DFT results

Sr2ZrMnO6 (P4/mmm) by GGA-PBE (remark: not the ground state) → unit cell volume (10 atoms) 128.1 Å³
Hf2Ge (I4/mcm) by r2SCAN meta-GGA → unit cell volume 230.4 Å³, number of formula units Z 4, volume per atom 19.20 Å³
NbZrCN (R3m) by r2SCAN meta-GGA → unit cell volume (hexagonal axes, Z = 3) 140.9 Å³
NaAlH2 (Cmcm) by r2SCAN meta-GGA → unit cell volume (16 atoms) 249.1 Å³
Ca2RuH6 (Fm-3m) by r2SCAN+D3(BJ)-ATM → unit cell volume 365.3 Å³, number of formula units Z 4
MoCu3S4 (P-42m) by SevenNet-0 (machine-learned potential) → unit cell volume (8 atoms) 153.6 Å³
CaCdF4 (R-3m) by PET-MAD-S 1.6 (machine-learned potential) → unit cell volume (hexagonal axes, 18 atoms) 237.9 Å³
YFeCrSi2 (I-4m2) by r2SCAN meta-GGA (remark: doubtful) → unit cell volume (10 atoms) 158.4 Å³, volume per atom 15.84 Å³
Mo2Co5Rh (Amm2) by GGA-PBEsol → unit cell volume 185.6 Å³, number of formula units Z 2
PbB2VO6 (R-3) by MACE-MPA-0 (machine-learned potential) → unit cell volume (hexagonal axes, Z = 3) 347.9 Å³
Co4Ni3Al (P2/m) by GGA-PBEsol → unit cell volume (Z = 1) 85.26 Å³
NaTl4Np3O12 (Im-3m) by r2SCAN meta-GGA → unit cell volume (40 atoms) 644.4 Å³